Sc₂TaS₅ [P1̄] by r2SCAN+rVV10 -> unit cell volume 1325 Å³, number of atoms in the cell 64